Computed values

HSE06+D3 run on HRhS2 in Pmn21, No. 31, two-dimensional crystal, 3 layers thick finished: separation of the outermost nuclei along the surface normal = 21.79 angstrom, average spacing between neighboring layers = 7.845 angstrom